First-principles data

When Ag3CuS2 (silver copper sulfide) in R-3m is calculated with r²SCAN, the formation energy per atom is -0.11 eV atom⁻¹.
We ran r²SCAN on ZnAl2SnO6 in R3 and found that its formation energy per atom is -2.52 eV atom⁻¹.
When WC-type ZrS is calculated with r²SCAN, the formation energy per atom is -1.86 eV atom⁻¹.
When CrSnSeO4 in P2_1 is calculated with r²SCAN+U+rVV10, the formation energy per atom is -1.70 eV atom⁻¹.
When the Sc-Cu-Ag-Ga compound ScCu2AgGa2 in P-3m1 is calculated with r²SCAN, the formation energy per atom is -0.28 eV atom⁻¹.
When the Zr-Ti-Ir compound ZrTi5Ir6 in Immm is calculated with r²SCAN, the formation energy per atom is -0.95 eV atom⁻¹.
We ran PET-OMat-S (machine-learned potential) on the Ni-Ag compound NiAg8 in I4/mmm and found that its formation energy per atom is 0.07 eV atom⁻¹.
We ran MACE-MPA-0 (machine-learned potential) on U3O8 (uranium oxide) in Cmcm and found that its formation energy per atom is -3.38 eV atom⁻¹. In experiments on U3O8 (alpha), the formation enthalpy is -3574.8 kJ/mol (298 K).
We ran r²SCAN on GaAl3N4 (gallium aluminum nitride) in Pmn2_1 and found that its formation energy per atom is -1.39 eV atom⁻¹.
When Cs5RbZnCoO5 in Cm is calculated with r²SCAN+U+rVV10, the formation energy per atom is -1.37 eV atom⁻¹.
When Ni3BeSi4 (nickel beryllium silicide) in P-1 is calculated with r²SCAN, the formation energy per atom is -0.37 eV atom⁻¹.
We ran r²SCAN+rVV10 on NbVS6 (niobium vanadium sulfide) in Pm and found that its formation energy per atom is -0.87 eV atom⁻¹.
We ran OFR2 on Ba2Mg3Ge (barium magnesium germanide) in R-3m and found that its formation energy per atom is -0.23 eV atom⁻¹.
When HgPbMg2Te4 (mercury lead magnesium telluride) in C2/m is calculated with r²SCAN, the formation energy per atom is -0.59 eV atom⁻¹.
We ran r²SCAN on the La-Tl compound La5Tl2 in Pnma and found that its formation energy per atom is -0.36 eV atom⁻¹.
When Pb2Al2O5 in Immm is calculated with SevenNet-l3i5 (machine-learned potential), the formation energy per atom is -1.82 eV atom⁻¹.